orthorhombic Zr₅Rh₆In (Immm)
functional: r²SCAN
real part of the dielectric constant at a wavelength of 633 nm: 1.3
absorptive part ε_2 of the complex permittivity for 633 nm light: 15

tetragonal ScZrCoRu (P4mm)
functional: r²SCAN
real part of the dielectric constant at a wavelength of 633 nm: 8.6
absorptive part ε_2 of the complex permittivity for 633 nm light: 18

Sr2Ir2In3Sn (Cm)
functional: r²SCAN
real part of the dielectric constant at a wavelength of 633 nm: -3.2
absorptive part ε_2 of the complex permittivity for 633 nm light: 12

orthorhombic Ca₆CuIn₅ (Cmmm)
functional: r²SCAN
real part of the dielectric constant at a wavelength of 633 nm: -6.9
absorptive part ε_2 of the complex permittivity for 633 nm light: 12

Mg3Ag2Ga (P4/mmm)
functional: r²SCAN
real part of the dielectric constant at a wavelength of 633 nm: -29
absorptive part ε_2 of the complex permittivity for 633 nm light: 16

hexagonal Zr₅Si₃P (P6₃/mcm)
functional: r²SCAN
real part of the dielectric constant at a wavelength of 633 nm: 6.8
absorptive part ε_2 of the complex permittivity for 633 nm light: 21

LaCo6Si6 (P6/mmm)
functional: r²SCAN
real part of the dielectric constant at a wavelength of 633 nm: 4.1
absorptive part ε_2 of the complex permittivity for 633 nm light: 11

quaternary Heusler MnFeCoGe
functional: r²SCAN
real part of the dielectric constant at a wavelength of 633 nm: 4.5
absorptive part ε_2 of the complex permittivity for 633 nm light: 20

orthorhombic Ca₂Pd₄Sb₃ (Cmce)
functional: r²SCAN
real part of the dielectric constant at a wavelength of 633 nm: -3.0
absorptive part ε_2 of the complex permittivity for 633 nm light: 11

hexagonal Zr₃PdPt₂Zn₃ (P-62m)
functional: r²SCAN
real part of the dielectric constant at a wavelength of 633 nm: 2.8
absorptive part ε_2 of the complex permittivity for 633 nm light: 26

trigonal Zn₂Al₇ (P-31m)
functional: r²SCAN
real part of the dielectric constant at a wavelength of 633 nm: -45
absorptive part ε_2 of the complex permittivity for 633 nm light: 33

MgRh3Ir2 (C2/m)
functional: r²SCAN
real part of the dielectric constant at a wavelength of 633 nm: -18
absorptive part ε_2 of the complex permittivity for 633 nm light: 33